According to SevenNet-l3i5+D3(BJ) (machine-learned potential), Sr₃Bi₂Se₄Te₂ (R3̄m, No. 166) has a unit cell volume (hexagonal axes) of 1019 Å³, a number of atoms in the cell of 33 and a volume per atom of 30.88 Å³. At the DFT-r2SCAN level, In₂Ga₃B₃N₈ (Pm, No. 6) shows a unit cell volume (Z = 1) of 162.4 Å³. At the DFT-PBEsol level, Tl₂SeCl₂Br₄ (I4/m, No. 87) shows a volume of the conventional unit cell (18 atoms) of 511.4 Å³. At the rigid-ion Morse (force field) level, silica (I4̄, No. 82) (remark: doubtful) shows a unit cell volume (24 atoms) of 383.9 Å³ and a volume per atom of 15.99 Å³. At the DFT-PBE level, Sc₂NiSi (Pmn2₁, No. 31) shows a unit cell volume of 141.4 Å³, a number of atoms in the cell of 8 and a volume per atom of 17.67 Å³. According to DFT-HSE06, In4BiSb2Se (I-42m) has a volume of the unit cell of 573.8 Å³, a number of formula units Z of 2 and a volume per atom of 35.86 Å³. According to DFT-PBEsol, IrIn₂ (Fddd, No. 70) has a unit cell volume (48 atoms) of 941.1 Å³. At the DFT-r2SCAN level, GaAl₃N₃As (Amm2, No. 38) shows a unit-cell volume (Z = 2) of 210.4 Å³. According to CHGNet 0.3.0 (machine-learned potential), CdZnO₂ (P4̄m2, No. 115) has a conventional cell volume of 58.39 Å³, a number of formula units Z of 1 and a volume per atom of 14.60 Å³. At the r2SCAN+U level, Co₂InSnO₆ (R3, No. 146) shows a unit cell volume (hexagonal axes, 30 atoms) of 327.6 Å³ and a volume per atom of 10.92 Å³. At the DFT-r2SCAN level, CaZn₃In (I4mm, No. 107) shows a volume of the conventional unit cell (Z = 2) of 205.7 Å³. At the DFT-PBEsol level, ordered Ti₀.₅Zr₀.₅O₂ (R3̄m, No. 166) shows a cell volume (hexagonal axes) of 179.1 Å³ and a number of atoms in the cell of 18.